DFT results

Task: estimate the r2SCAN+rVV10 result for amorphous Si78Al22 oxynitride with 76% N (remark: a learned potential made the glass; this method failed its lab check; its conductivities tend to be low).
Answer: diffuson thermal conductivity (Allen-Feldman) at 300 K 1.37 W m⁻¹ K⁻¹ and coefficient of thermal diffusivity at 300 K 0.649 mm²/s